DFT results

In8Al2P8BiSb in Pm, No. 6
functional: PET-OMat-S (machine-learned potential)
cell volume (Z = 1): 548.4 Å³

SnPb3Ge4 in Amm2, No. 38
functional: DFT (LDA)
unit cell volume (16 atoms): 486.8 Å³

BaBe2AsP in I4mm, No. 107
functional: DFT-r2SCAN
unit cell volume (Z = 2): 189.3 Å³

ScCu5 in F-43m, No. 216
functional: DFT-PBEsol
unit cell volume: 311.5 Å³
number of formula units Z: 4
volume per atom: 12.98 Å³

MoPtNiAl3 in Amm2, No. 38
functional: DFT-PBEsol
unit cell volume: 164.6 Å³
number of formula units Z: 2

Ni3Al in Fm-3m
functional: EAM (force field)
conventional cell volume (Z = 4): 170.3 Å³

Sb2N4SeS3 in Cm, No. 8
functional: HSE06+D3(BJ)
cell volume (20 atoms): 455.8 Å³
volume per atom: 22.79 Å³

VSnPtSe6 in P3m1, No. 156
functional: rev-vdW-DF2
cell volume V (Z = 1): 202.8 Å³

tetragonal tungsten disilicide
functional: DFT-r2SCAN
volume of the conventional unit cell (Z = 2): 80.52 Å³
volume per atom: 13.42 Å³

AuTaO3 in R-3c, No. 167
functional: PBEsol+U
unit-cell volume (hexagonal axes): 360.8 Å³
number of atoms in the cell: 30

Zn6GeO8 in Fm-3m
functional: DFT (LDA)
unit cell volume (Z = 4): 597.0 Å³

Mg2VCl6 in C2/m, No. 12
functional: r2SCAN+U+rVV10
cell volume: 395.5 Å³
number of formula units Z: 2
volume per atom: 21.97 Å³

Ga2Sb4N3P3 in P3m1, No. 156
functional: rev-vdW-DF2
cell volume (Z = 1): 244.7 Å³

SrIn2 in P6/mmm
functional: PET-OMAD-S (machine-learned potential)
cell volume V (Z = 1): 86.75 Å³

Li2HgGeS2Te2 in Fmm2, No. 42
functional: DFT-PBEsol
volume of the conventional unit cell: 805.6 Å³
number of formula units Z: 4

tetragonal SrC2 in I4/mmm
functional: DFT-r2SCAN
unit-cell volume: 114.8 Å³
number of formula units Z: 2

CoPdCl4 in P2_1/m, No. 11
functional: r2SCAN+U
unit-cell volume (Z = 2): 272.8 Å³

TiMoSSe3 in P3m1, No. 156
functional: DFT (LDA)
cell volume V (Z = 1): 115.2 Å³

LiMnPo2 in Pnnm, No. 58
functional: DFT-r2SCAN
unit-cell volume (8 atoms): 211.4 Å³
volume per atom: 26.42 Å³

Zr2CoNiSb2 in P-4m2, No. 115
functional: vdW-DF3-opt2
unit cell volume (Z = 1): 112.3 Å³
volume per atom: 18.71 Å³

Cs2KHSe2O8 in C2/m, No. 12
functional: DFT-PBEsol
volume of the unit cell: 509.0 Å³
number of atoms in the cell: 28

cubic perovskite strontium metasilicate
functional: rigid-ion Morse (force field)
volume of the unit cell (5 atoms): 52.28 Å³

LuSc3HfN4 in Cm, No. 8
functional: PET-OMat-S (machine-learned potential)
unit-cell volume: 240.7 Å³
number of formula units Z: 2

HfSe2Cl2 in P-1, No. 2
functional: r2SCAN+D3(BJ)
unit-cell volume (10 atoms): 251.9 Å³